Computed values

According to r2SCAN, hexagonal BaNi3Si2 (space group P63/mmc) has a NN Ni–Si separation of 2.28 angstrom, a NN Ni–Ni separation of 2.53 angstrom and a NN Ba–Si separation of 3.40 angstrom. At the r2SCAN+rVV10 level, rhombohedral Cs2B12Br12 (space group R-3) shows a NN B–B separation of 1.77 angstrom, a NN B–Br separation of 1.95 angstrom and a NN Cs–Br separation of 3.65 angstrom.